1. MoTe2(0001) [P6_3/mmc] grown on Ge2As2Te5(0001) [P-3m1]: r²SCAN+rVV10 with HSE06 band edges valence band discontinuity ΔEv (positive if higher in MoTe2) -0.44 eV, conduction band discontinuity ΔEc (positive if higher in MoTe2) 0.32 eV
2. Cu3AsS4(110) [Pmn2_1] grown on AlGaN2(010) [Pmc2_1] [wurtzite (10-10)]: r²SCAN+rVV10 with HSE06 band edges valence band discontinuity ΔEv (positive if higher in Cu3AsS4) 1.36 eV, conduction band discontinuity ΔEc (positive if higher in Cu3AsS4) -2.06 eV